First-principles data

Task: estimate the r2SCAN result for ZnAl2As2Te in Pmn2_1.
Answer: calculated E_g (direct) 1.66 eV

Q: What does r2SCAN+rVV10 give for LaInBi3 in P2_1/m?
A: The resistivity–mean free path product along the worst axis is 73.1 ×10⁻¹⁶ Ω m².

Q: What does r2SCAN+rVV10 and r2SCAN give for Ba2SrIn2As4 in C2/m?
A: The band center of the strongest IR absorption is 147 cm-1, the absolute infrared intensity of the most intense band is 552 km/mol, the infrared intensity sum is 2383 km/mol and the highest polar LO phonon frequency is 231 cm-1.

Q: What does r2SCAN+rVV10 give for KCr5Te8 in C2/m?
A: The bulk modulus B is 39 GPa.

Task: estimate the r2SCAN result for BaPd8P2 in C2/m.
Answer: density of states at the Fermi level 0.35 per eV per atom

Q: What does r2SCAN+rVV10 give for CdAlSbTe in R3m?
A: The ρ_calc is 5.09 g/cm3, the energy relative to competing phases is 15 meV per atom and the energy of cohesion is 2.94 eV/atom.

Q: What does PBEsol give for Heusler TiCo2Al in Fm-3m (+3.6% biaxial strain in the (001) plane, other dimensions held) (remark: without LO-TO splitting)?
A: The highest optical phonon frequency at Γ is 331 cm-1.

Task: estimate the r2SCAN+rVV10 result for P63/mmc LiNbO2(0001) on R-3c Ga2O3(0001).
Answer: separation work 2.12 J/m^2, shortest distance across the interface 1.96 Å and interface dipole Δ -2.89 eV